DFT results

1. Mn₄PdCo₃ (space group Im3̄m, #229): DFT (PBEsol) D(E) averaged from about 0.2 eV below to about 0.2 eV above EF 0.775 states/eV per atom, near-EF spin polarization 70.02 %, G_VRH 96.04 GPa, Young's modulus E in the Hill approximation 247.8 GPa, second-order elastic constant C11 287.3 GPa, second-order elastic constant C12 151.4 GPa
2. CuY₂Lu (space group P4/mmm, #123): PBEsol+SOC D(E) averaged from about 0.2 eV below to about 0.2 eV above EF 1.477 states/eV per atom, average electron speed at the Fermi level 2.343 10⁵ m/s
3. IrCoLa (space group Imma, #74), at 5 GPa: r2SCAN meta-GGA D(E) averaged from about 0.2 eV below to about 0.2 eV above EF 0.867 states/eV per atom
4. orthorhombic strontium molybdate(IV), +4.5% shear strain between [100] and [001]: OFR2 (remark: doubtful) D(E) averaged from about 0.2 eV below to about 0.2 eV above EF 0.415 states/eV per atom
5. W₃Ti (space group P4/mmm, #123): r2SCAN meta-GGA D(E) averaged from about 0.2 eV below to about 0.2 eV above EF 0.884 states/eV per atom, average electron speed at the Fermi level 5.032 10⁵ m/s
6. Sn₄Ni₃ (space group C2/m, #12), at 10 GPa: r2SCAN-L D(E) averaged from about 0.2 eV below to about 0.2 eV above EF 0.372 states/eV per atom
7. Pd₅Mn (space group P6̄2m, #189), +6.75% shear strain between [1-100] and [11-20]: TM (remark: not the ground state) D(E) averaged from about 0.2 eV below to about 0.2 eV above EF 1.144 states/eV per atom, near-EF spin polarization 10.40 %, highest spin moment of any atom 3.928 Bohr magnetons
8. AlYSi (space group I4₁md, #109): r2SCAN meta-GGA D(E) averaged from about 0.2 eV below to about 0.2 eV above EF 0.114 states/eV per atom